DFT results

CoCuAl (F-43m) by PBEsol => unit cell volume 163.6 Å³, number of atoms in the cell 12, volume per atom 13.63 Å³
La2BiTe (R-3m) by r2SCAN => unit-cell volume (hexagonal axes) 427.5 Å³, number of formula units Z 3
purple plague (AuAl2) (Fm-3m) by MACE-MPA-0 (machine-learned potential) => unit cell volume (12 atoms) 222.6 Å³
SrNi2GeAs (I4mm) by r2SCAN => volume of the conventional unit cell (Z = 2) 177.3 Å³
ZnNiTe2 (P-3m1) by PBE => cell volume V (Z = 1) 86.00 Å³, volume per atom 21.50 Å³
HgB2O3F2 (Cm) by r²SCAN+rVV10 => unit-cell volume (Z = 2) 163.7 Å³
ScRu4Ga3 (Pmmm) by r2SCAN => volume of the conventional unit cell 113.2 Å³, number of atoms in the cell 8
CaMg2Hg3O6 (C2/m) by r2SCAN => unit cell volume (24 atoms) 348.3 Å³
ZrInSn (Cmcm) by PBEsol => cell volume V 264.7 Å³, number of formula units Z 4
RbAg2SbS4 (P3221) by LAK => volume of the unit cell 678.2 Å³, number of formula units Z 3
Nb3Ru6AlAg2 (Immm) by r2SCAN => cell volume V 361.9 Å³, number of atoms in the cell 24, volume per atom 15.08 Å³
Mo2Ni5Pt2 (C2/m) by r2SCAN => volume of the conventional unit cell 227.9 Å³, number of formula units Z 2, volume per atom 12.66 Å³
V4GaGeC2 (P-6m2) by r2SCAN => conventional cell volume (Z = 1) 94.00 Å³
Nb3Se (Pm-3n) by MS-B86bl => unit cell volume 134.4 Å³, number of atoms in the cell 8, volume per atom 16.80 Å³
Rb3SbBr6 (Fm-3m) by SevenNet-l3i5 (machine-learned potential) => unit cell volume 1788 Å³, number of formula units Z 4
antifluorite dirhodium phosphide by r²SCAN+rVV10 => volume of the conventional unit cell (12 atoms) 165.7 Å³, volume per atom 13.81 Å³